DFT results

We ran r2SCAN meta-GGA on CsSrVO4 in P21/m and found that its NN V–O separation is 1.70 Å, its NN Sr–O separation is 2.49 Å and its NN Cs–O separation is 3.09 Å. When Ce2MgSi2 in P4/mbm is calculated with r2SCAN meta-GGA, the NN Si–Si separation is 2.39 Å, the NN Mg–Si separation is 2.98 Å and the NN Ce–Si separation is 3.07 Å. When body-centered cubic vanadium is calculated with r2SCAN meta-GGA, the NN V–V separation is 2.58 Å. When BaRuOF4 in Pbcm is calculated with r2SCAN meta-GGA, the NN Ru–O separation is 1.87 Å, the NN Ru–F separation is 1.93 Å and the NN Ba–F separation is 2.62 Å. When Hf2Ni2Cu3 in C2/m is calculated with r2SCAN meta-GGA, the NN Ni–Cu separation is 2.39 Å and the NN Hf–Ni separation is 2.59 Å. We ran r2SCAN+rVV10 on La8Sb5Se in I-4 and found that its NN La–Se separation is 3.08 Å and its NN La–Sb separation is 3.18 Å. We ran r2SCAN meta-GGA on La2ZnSnS5 in Cmc21 and found that its NN Zn–S separation is 2.33 Å, its NN Sn–S separation is 2.76 Å and its NN La–S separation is 2.93 Å. When NiGaCrO4 in P4122 is calculated with r2SCAN+U, the NN Ga–O separation is 1.85 Å, the NN Cr–O separation is 1.98 Å and the NN Ni–O separation is 2.04 Å. When Ba6AsS3Br2 in C2/m is calculated with r2SCAN+rVV10, the NN Ba–S separation is 3.14 Å, the NN Ba–As separation is 3.23 Å and the NN Ba–Br separation is 3.37 Å. When C3H5NO3 in P21/c is calculated with r2SCAN+rVV10, the NN H–N separation is 1.02 Å, the NN H–O separation is 1.04 Å, the NN C–H separation is 1.09 Å and the NN C–O separation is 1.22 Å. When Rb2HgTcCl6 in C2/m is calculated with r2SCAN+rVV10, the NN Tc–Cl separation is 2.36 Å, the NN Rb–Cl separation is 3.34 Å and the NN Hg–Cl separation is 3.53 Å. When Nb2Ni3Rh3 in Pmmm is calculated with r2SCAN meta-GGA, the NN Nb–Rh separation is 2.63 Å, the NN Ni–Ni separation is 2.63 Å and the NN Ni–Rh separation is 2.63 Å. We ran r2SCAN meta-GGA on CaMg8Cu4 in I4/mmm and found that its NN Cu–Cu separation is 2.69 Å, its NN Mg–Cu separation is 2.75 Å and its NN Ca–Mg separation is 3.25 Å. When BaRh2Si2 in P21/c is calculated with r2SCAN meta-GGA, the NN Rh–Si separation is 2.32 Å and the NN Ba–Rh separation is 3.21 Å. We ran r2SCAN+rVV10 on K2SrThTe4 in P2/m and found that its NN Th–Te separation is 3.11 Å, its NN Sr–Te separation is 3.30 Å and its NN K–Te separation is 3.44 Å. When Zr4In2BN in P-3m1 is calculated with r2SCAN meta-GGA, the NN Zr–N separation is 2.29 Å, the NN Zr–B separation is 2.35 Å and the NN Zr–In separation is 3.15 Å. We ran r2SCAN+rVV10 on Tl3YbS3 in P21/m and found that its NN Yb–S separation is 2.70 Å and its NN Tl–S separation is 2.89 Å. When BaNiZn in P4/nmm is calculated with r2SCAN+rVV10, the NN Ni–Zn separation is 2.43 Å and the NN Ba–Ni separation is 3.22 Å. When CuZnRhO4 in Imma is calculated with r2SCAN meta-GGA, the NN Zn–O separation is 1.96 Å, the NN Cu–O separation is 2.01 Å and the NN Rh–O separation is 2.02 Å. We ran r2SCAN+rVV10 on SrCd(OH)2Cl2 in P3m1 and found that its NN O–H separation is 0.97 Å, its NN Cd–O separation is 2.33 Å, its NN Sr–O separation is 2.40 Å and its NN H–Cl separation is 2.68 Å. We ran r2SCAN meta-GGA on MgIrO4 in P21/c and found that its NN Ir–O separation is 1.87 Å and its NN Mg–O separation is 2.03 Å. When TiTeS in C2/m is calculated with r2SCAN+rVV10, the NN Ti–S separation is 2.42 Å and the NN Ti–Te separation is 2.76 Å. We ran r2SCAN meta-GGA on AgAu3Ga in P21/m and found that its NN Au–Ga separation is 2.64 Å and its NN Ag–Ga separation is 2.78 Å. We ran r2SCAN+rVV10 on HgInGaSe4 in I-4 and found that its NN Ga–Se separation is 2.42 Å, its NN In–Se separation is 2.61 Å and its NN Hg–Se separation is 2.67 Å.